Calculated properties

Calculations on Al1 Cl1 O1 (space group Pmmn, orthorhombic) with DFT (LDA) yield a cell volume of 85.03 Å³, a number of formula units Z of 2 and a volume per atom of 14.17 Å³.
With DFT (PBEsol), we obtain for MoC2 (molybdenum carbide) (space group P6_222, hexagonal) a volume of the conventional unit cell (Z = 3) of 77.00 Å³ and a volume per atom of 8.556 Å³.
Calculations on Mg1 Na2 O4 Si1 (space group Pc, monoclinic) with DFT (r2SCAN) yield a unit cell volume (16 atoms) of 201.3 Å³.
With HSE06+D3, we obtain for chalcopyrite AgGaS2 (space group I-42d, tetragonal) a conventional cell volume (16 atoms) of 333.8 Å³ and a volume per atom of 20.86 Å³.
With PBE+D3(BJ), we obtain for S1 Te1 W1 (space group P-3m1, trigonal) a unit cell volume (Z = 4) of 246.8 Å³.
With PET-OMat-S (machine-learned potential), we obtain for L10 IrV a volume of the conventional unit cell of 27.81 Å³ and a number of atoms in the cell of 2.
Calculations on As1 Ga1 In1 Sb1 (space group R3m, rhombohedral) with DFT (LDA) yield a cell volume (hexagonal axes) of 331.5 Å³, a number of formula units Z of 3 and a volume per atom of 27.63 Å³.
With optB88-vdW, we obtain for NbWS4 (space group P-6m2) a cell volume (Z = 1) of 115.0 Å³.
Calculations on Cu3 Ge1 N1 (space group Pm-3m, cubic) with DFT (LDA) yield a volume of the conventional unit cell of 59.25 Å³, a number of formula units Z of 1 and a volume per atom of 11.85 Å³.
Calculations on kieserite-type H2NiSeO5 with MACE-MPA-0 (machine-learned potential) yield a cell volume (36 atoms) of 387.6 Å³.
With DFT (r2SCAN), we obtain for hexagonal YAlO3 a cell volume V (Z = 2) of 117.6 Å³.
With DFT (PBEsol), we obtain for Ca3 Ge1 O5 (space group P-43m, cubic) a unit cell volume of 128.0 Å³, a number of atoms in the cell of 9 and a volume per atom of 14.22 Å³.